DFT results

Formula; Space group; Functional; Result
Cs2CuIr(CN)6; Fm-3m, #225; r²SCAN+rVV10; "cell volume V (64 atoms) 1211 Å³; volume per atom 18.92 Å³"
GaAlN2; P3m1; PBEsol; "cell volume V 131.1 Å³; number of formula units Z 3"
MnO3; Pm-3m, #221; r²SCAN; "cell volume V (Z = 1) 45.44 Å³; volume per atom 11.36 Å³"
Mg2Cd3S5; I-4m2, #119; PBEsol; "cell volume V 477.0 Å³; number of formula units Z 2"
Pd2Ni6Ge7Si; Pm, #6; PBEsol; cell volume V (16 atoms) 218.5 Å³
CaPdGeSi2; I4mm, #107; LDA; "cell volume V (10 atoms) 177.4 Å³; volume per atom 17.74 Å³"
YAlN2; P3m1, #156; PET-OMat-S (machine-learned potential); "cell volume V (Z = 1) 57.97 Å³; volume per atom 14.49 Å³"
SrFeNS2; P4/mmm, #123; PBE; cell volume V (Z = 1) 85.68 Å³